First-principles data

- SrScP (P4/nmm, tetragonal): r2SCAN+rVV10 N_4d(EF) of Sr in states/(eV·Sr atom) 0.37, N_3d(EF) of Sc in states/(eV·Sc atom) 0.79, N_3p(EF) of P in states/(eV·P atom) 0.075
- TmNiGa₂ (Cmcm, orthorhombic): DFT-r2SCAN N_5d(EF) of Tm in states/(eV·Tm atom) 0.52, N_3d(EF) of Ni in states/(eV·Ni atom) 0.29, N_4s(EF) of Ga in states/(eV·Ga atom) 0.021, N_4p(EF) of Ga in states/(eV·Ga atom) 0.22
- Co₃Sb₅As (P2/m, monoclinic): DFT-r2SCAN N_3d(EF) of Co in states/(eV·Co atom) 0.46, N_5s(EF) of Sb in states/(eV·Sb atom) 0.016, N_5p(EF) of Sb in states/(eV·Sb atom) 0.17, N_4s(EF) of As in states/(eV·As atom) 0.015, N_4p(EF) of As in states/(eV·As atom) 0.15
- Ti₅Ga₂P₂ (Cmce, orthorhombic): DFT-r2SCAN N_3d(EF) of Ti in states/(eV·Ti atom) 1.21, N_4s(EF) of Ga in states/(eV·Ga atom) 0.027, N_4p(EF) of Ga in states/(eV·Ga atom) 0.26, N_3p(EF) of P in states/(eV·P atom) 0.091